HfTiVN3 (No. 156), -0.8% (0001) biaxial strain
functional: PBEsol+DMFT
γ: 19.794 mJ/(mol K²)